| Compound | Symmetry | Method | Result |
|---|---|---|---|
| CoWF₆ | R3̄, rhombohedral | DFT-LDA | total magnetic moment 1.00 μB per formula unit |
| Li₉MoN₅ | I4̄, tetragonal | r²SCAN | total magnetic moment 0.00 μB per formula unit |
| Ra₂AcBiO₆ | I4/m, tetragonal | r²SCAN | magnetic moment 0.00 μB per formula unit |
| PbMnI₄ | C2/m, monoclinic | r2SCAN+U+rVV10 | magnetic moment 0.00 μB per formula unit |
| Sc₂GeTe | R3̄m, rhombohedral | r²SCAN | magnetic moment 0.00 μB per formula unit |
| Zr₂AlSb₂ | P1, triclinic | r2SCAN+rVV10 | total magnetic moment 0.00 μB per formula unit |
| CuCdI₃ | P3̄m1, trigonal | r2SCAN+rVV10 | magnetic moment 0.00 μB per formula unit |
| Mn₄Fe₃S₈ | I4̄m2, tetragonal | r2SCAN+rVV10 | total magnetic moment 6.0 μB per formula unit |